Q: What does HSE06 give for MgNi2Te3 (space group P6322) (-1.6% biaxial strain in the (0001) plane)?
A: The DOS near EF (about ±0.4 eV) is 0.420 states/eV per atom, the strain energy per atom is 3.752 meV per atom and the average in-plane stress (tensile positive) is -1.754 GPa.

Task: estimate the r2SCAN result for RuPt (space group R-3m, No. 166).
Answer: electron-phonon resistivity at 300 K 12.9 μΩ cm

Q: What does r2SCAN+rVV10 give for NaSn(C2O4)F·H2O (space group P-1, No. 2)?
A: The energy above the hull (EAH) is 109 meV per atom, the E_coh is 4.83 eV per atom, the crystal density is 3.05 g/cc and the formation energy per atom including spin-orbit coupling is -1.504 eV per atom.

Q: What does r2SCAN shifted to the HSE06 gap give for NaCoNp2O8 (space group Cmmm)?
A: The refractive index along the a axis at 589 nm is 2.42, the index of refraction for b-polarized light (589 nm) is 2.52 and the index of refraction along c at a wavelength of 589 nm is 2.46.

Task: estimate the SCAN result for SrCa4CdS6 (space group C2/m) (remark: doubtful: it includes the strain energy of another functional's geometry).
Answer: heat of formation -2.17 eV per atom

Q: What does PBEsol give for Ga2Ge2O7 (space group C2/m, No. 12)?
A: The bulk modulus is 156 GPa.

Task: estimate the r2SCAN result for NaBa4CuO10C2 (space group I-42m, No. 121).
Answer: vibrational free energy at 50 K 74 meV per atom, vibrational free energy at 100 K 71 meV per atom, vibrational free energy at 200 K 58 meV per atom, vibrational free energy at 298 K 36 meV per atom, vibrational free energy at 600 K -64 meV per atom and vibrational free energy at 1000 K -250 meV per atom

Q: What does HSE06 give for AlAgTeSe (space group I212121, No. 24)?
A: The calculated E_gap is 2.07 eV.

Q: What does r2SCAN give for AgY2C (space group R-3m, No. 166)?
A: The reflectivity at 450 nm is 49 %, the reflectivity at 550 nm is 46 %, the reflectivity at 633 nm is 45 % and the reflectivity at 650 nm is 45 %.

Q: What does r2SCAN+rVV10 give for Hg2TeS (space group R3m, No. 160)?
A: The shear modulus is 9 GPa and the Young's modulus (Y) is 24 GPa.

Q: What does r2SCAN give for Au2CuCa5 (space group Pbam, No. 55)?
A: The interband imaginary permittivity ε″ at 3 eV is 1.8 and the interband imaginary permittivity ε″ at 5 eV is 4.1.

Q: What does RPA@r2SCAN give for MoCo3Si4 (space group R3)?
A: The heat of formation is -0.28 eV per atom.

Q: What does r2SCAN give for RbSc2Cl6 (space group C2/m)?
A: The heat of formation is -2.37 eV per atom.

Task: estimate the r2SCAN result for Ru5La2B4 (space group Fmmm, No. 69).
Answer: average volume of lanthanum atoms by Bader partitioning 19.7 Å^3, average volume of ruthenium atoms by Bader partitioning 16.4 Å^3 and average volume of boron atoms by Bader partitioning 9.2 Å^3

Task: estimate the r2SCAN result for Pt4BaGe (space group C2/m, No. 12).
Answer: Ba-5d N(EF) per eV per Ba atom 0.16, Pt-5d N(EF) per eV per Pt atom 0.31, Ge-4s N(EF) per eV per Ge atom 0.066 and Ge-4p N(EF) per eV per Ge atom 0.21

Task: estimate the HSE06 result for C4H7NO5 (space group P212121, No. 19).
Answer: calculated Eg (direct) 6.20 eV and calculated band gap with SOC 6.20 eV

Task: estimate the r2SCAN+rVV10 result for ZnBa3 (space group Cmcm, No. 63).
Answer: Drude plasma frequency 1.73 eV, root mean square (RMS) electron velocity on the Fermi surface 2.74 ×10⁵ m/s, electrical resistivity times electron MFP 49.1 ×10⁻¹⁶ Ω m², plasma frequency along the direction where it is lowest 1.33 eV, maximum Drude plasma frequency 2.01 eV and ρλ along the most favorable axis 39.4 ×10⁻¹⁶ Ω m²

Task: estimate the r2SCAN result for InCu4P10 (space group R3m, No. 160).
Answer: Drude plasma frequency 2.21 eV, root mean square (RMS) electron velocity on the Fermi surface 3.13 ×10⁵ m/s, electrical resistivity times electron MFP 37.1 ×10⁻¹⁶ Ω m², plasma frequency along the direction where it is lowest 1.99 eV, maximum Drude plasma frequency 2.32 eV and ρλ along the most favorable axis 35.7 ×10⁻¹⁶ Ω m²

Task: estimate the r2SCAN result for Y3La5 (space group Cmmm, No. 65).
Answer: shear modulus 16.6 GPa, Young's modulus (Y) 42.0 GPa, Poisson's ratio ν 0.26, crystal density 5.58 g/cc, bulk modulus B 29.5 GPa and universal anisotropy 1.4

Task: estimate the r2SCAN with HSE06 band edges result for Mg replacing Sc (Mg_Sc) in InScAg2O4 (space group P-3m1, No. 164) (remark: further charges may be stable).
Answer: (0/−) CTL above the VBM 0.39 eV and (0/−) CTL below the CBM 1.79 eV

Q: What does r2SCAN give for PtLiRbF6 (space group P312, No. 149) (remark: without LO-TO splitting)?
A: The maximum zone-center phonon frequency (no LO-TO splitting) is 592 1/cm.

Task: estimate the HSE06 result for PbSWO6 (space group P3, No. 143).
Answer: Debye temperature from elastic wave velocities 241.5 K

Q: What does HSE06 + SOC give for free carriers (electrons) in BiAsSe3 (space group P21/m, No. 11)?
A: The Seebeck coefficient S at T = 300 K and doping concentration 1e+18 cm⁻³ is -382 uV/K, the Seebeck coefficient S at T = 300 K and doping concentration 1e+19 cm⁻³ is -194 uV/K, the Seebeck coefficient S at T = 300 K and doping concentration 1e+20 cm⁻³ is -79 uV/K and the Seebeck coefficient S at T = 300 K and doping concentration 1e+21 cm⁻³ is -35 uV/K.

Task: estimate the r2SCAN result for Sc5Ru4Ga (space group P4/mmm).
Answer: Vzz at the Ga nucleus -2.71 ×10²¹ V/m², quadrupole asymmetry parameter for gallium 0.00, magnitude of the Ga quadrupole coupling constant 11.2 MHz and highest ν_NQR(Ga) 5.60 MHz